Simulation summary

DFT (r2SCAN) run on Cu3Al3SiSe8 (P-4) finished: volume of the unit cell = 334.7 Å³, number of atoms in the cell = 15
DFT (r2SCAN) run on lithium titanium sulfide Li₈TiS₆ (P6₃cm) finished: cell volume (Z = 2) = 545.7 Å³